Calculated properties

optB88-vdW gives cubic SrB6 [Pm-3m, no. 221] a conventional cell volume (Z = 1) of 73.66 Å³. r2SCAN+D3(BJ)-ATM predicts that cubic ScZrRhCu [F-43m, no. 216] has a conventional cell volume (Z = 4) of 272.3 Å³. rev-vdW-DF2 predicts that orthorhombic NbW3Te8 [Pmm2, no. 25] has a conventional cell volume (Z = 1) of 308.1 Å³ and a volume per atom of 25.68 Å³. DFT (r2SCAN) predicts that monoclinic TlAlF4 [C2/c, no. 15] has a conventional cell volume of 326.9 Å³ and a number of formula units Z of 4. PET-OMAD-S (machine-learned potential) gives Cs4BaSr3Bi4 [I-42m] a conventional cell volume (24 atoms) of 1193 Å³. PET-MAD-S 1.6 (machine-learned potential) gives orthorhombic Ca2AgIn [Amm2, no. 38] a conventional cell volume of 228.2 Å³ and a number of formula units Z of 2. hybrid DFT (HSE06) predicts that MgTa2O6 [C2/m] has a conventional cell volume (Z = 2) of 222.9 Å³ and a volume per atom of 12.38 Å³. DFT (r2SCAN) predicts that CsCl-type MgAu has a conventional cell volume (Z = 1) of 35.00 Å³. MS2 predicts that Hf2AlB6 [P6/mmm] has a conventional cell volume of 84.35 Å³ and a number of formula units Z of 1. SevenNet-l3i5 (machine-learned potential) gives rhombohedral Cd2BiSbO6 [R3, no. 146] a conventional cell volume (hexagonal axes) of 428.7 Å³ and a number of atoms in the cell of 30. DFT (PBEsol) predicts that orthorhombic NiAgSn8 [C222, no. 21] has a conventional cell volume (20 atoms) of 471.5 Å³. DFT (PBEsol) predicts that InGaP2 [C2/m] has a conventional cell volume (8 atoms) of 146.9 Å³. r2SCAN+rVV10 predicts that Ta4VFe5 [P4/mmm] (remark: doubtful) has a conventional cell volume (Z = 1) of 139.1 Å³. PBE0-1/3 predicts that CsRb3Tl2Ag2Te4 [Pm] has a conventional cell volume of 474.6 Å³ and a number of formula units Z of 1. DFT (r2SCAN) gives tetragonal Ba2OTe [P4/nmm, no. 129] a conventional cell volume of 258.8 Å³ and a number of atoms in the cell of 8. HSE06+D3 gives monoclinic Cd3Zn(SH)SeS2Cl [P21/m, no. 11] a conventional cell volume (Z = 2) of 457.2 Å³. DFT (r2SCAN) predicts that Mg2ZrO4 [C2/m] has a conventional cell volume of 180.6 Å³ and a number of formula units Z of 2. DFT (r2SCAN) gives rhombohedral SnMo6S8 [R-3, no. 148] a conventional cell volume (hexagonal axes) of 850.1 Å³ and a number of formula units Z of 3. SevenNet-0+D3(BJ) (machine-learned potential) gives monoclinic Bi2O2ClBr [P21/m, no. 11] a conventional cell volume of 236.1 Å³ and a number of atoms in the cell of 12. DFT (PBEsol) predicts that trigonal Y3NiCd2 [P-3m1, no. 164] has a conventional cell volume of 136.7 Å³ and a number of atoms in the cell of 6. rev-vdW-DF2 predicts that rhombohedral Bi2Se3 [R-3m, no. 166] has a conventional cell volume (hexagonal axes, 15 atoms) of 434.7 Å³. DFT (PBE) gives Sr2ZrRuO6 [I4/m] a conventional cell volume of 265.0 Å³, a number of atoms in the cell of 20 and a volume per atom of 13.25 Å³. r2SCAN+D3(BJ) predicts that InN has a conventional cell volume (Z = 2) of 61.79 Å³. DFT (r2SCAN) gives rhombohedral BaRhF6 [R-3m, no. 166] a conventional cell volume (hexagonal axes, 24 atoms) of 348.2 Å³. r2SCAN+rVV10 gives tetragonal Ba5Po3F4 [P4/mmm, no. 123] a conventional cell volume of 353.5 Å³, a number of atoms in the cell of 12 and a volume per atom of 29.46 Å³. DFT (r2SCAN) gives rhombohedral PtAu [R-3m, no. 166] a conventional cell volume (hexagonal axes) of 98.05 Å³, a number of atoms in the cell of 6 and a volume per atom of 16.34 Å³. DFT (r2SCAN) predicts that Ra2PuAmO6 [Fm-3m] has a conventional cell volume (Z = 4) of 698.8 Å³. DFT (r2SCAN) predicts that cubic YCo4Ga [F-43m, no. 216] has a conventional cell volume of 335.8 Å³ and a number of atoms in the cell of 24. hybrid DFT (HSE06) gives Lu6WO12 [R-3] a conventional cell volume (hexagonal axes, 57 atoms) of 733.6 Å³ and a volume per atom of 12.87 Å³. GFN1-xTB (tight binding) gives hexagonal TiWS2Se2 [P-6m2, no. 187] a conventional cell volume (Z = 1) of 106.2 Å³. hybrid DFT (HSE06) predicts that tetragonal Cu2AlBS4 [I-42m, no. 121] has a conventional cell volume of 261.0 Å³ and a number of formula units Z of 2. r2SCAN+U predicts that orthorhombic Cr2Mo3O12 has a conventional cell volume of 1091 Å³ and a number of atoms in the cell of 68.